According to DFT (r2SCAN), CaSnMoO₆ in P312, trigonal has a cell volume V of 119.9 Å³, a number of formula units Z of 1 and a volume per atom of 13.32 Å³. At the DFT (r2SCAN) level, Ag₂CdSiS₂Se₂ in Fmm2, orthorhombic shows a cell volume V of 765.8 Å³, a number of atoms in the cell of 32 and a volume per atom of 23.93 Å³. At the DFT (r2SCAN) level, LiScO2 in R-3m shows a cell volume V (hexagonal axes, Z = 3) of 149.6 Å³ and a volume per atom of 12.47 Å³. According to PBE+U, Cs2V6O13 in C2/m has a cell volume V of 575.0 Å³, a number of formula units Z of 2 and a volume per atom of 13.69 Å³. At the hybrid DFT (HSE06) level, AgCo₄Ni₃ in P3m1, trigonal (remark: doubtful: the cell isn't fully relaxed) shows a cell volume V (Z = 1) of 99.74 Å³. At the SevenNet-0+D3(BJ) (machine-learned potential) level, thenardite (Na₂SO₄) in Fddd, orthorhombic shows a cell volume V of 701.7 Å³, a number of atoms in the cell of 56 and a volume per atom of 12.53 Å³. At the DFT (r2SCAN) level, BeSiSb₂ in Amm2, orthorhombic shows a cell volume V of 791.2 Å³, a number of formula units Z of 8 and a volume per atom of 24.73 Å³. At the DFT (LDA) level, CsErZnTe3 in Cmcm shows a cell volume V of 787.2 Å³ and a number of atoms in the cell of 24.